DFT results

| formula | space group | theory | volume of the unit cell [Å³] | number of atoms in the cell |
|---|---|---|---|---|
| Cu3YSb3 | P63/m | r2SCAN+rVV10 | 277.2 | 14 |